First-principles data

Crystal & Symmetry & Case & Method & Result & experiment \\
\hline
TiBr$_{2}$ (titanium dibromide) & P$\bar{3}$m1 & - & SCAN & formation enthalpy -1.36 eV/atom & formation enthalpy -96.9 kcal/mol (298 K) \\
alpha-neodymium sesquisulfide & - & - & r2SCAN & electron m* (∥ c) 0.39 m₀; m$_{e}$*[010] 0.41 m₀; electron effective mass m$_{e}$* along the a direction 0.43 m₀ & - \\
CaSnS3 & R-3 & - & r2SCAN & conduction-band effective mass 1.20 m₀ & - \\
Mg$_{2}$HgZn$_{2}$Te$_{5}$ & R3m & under 1 GPa pressure & LDA & volume per atom 30.6 A^3/atom & - \\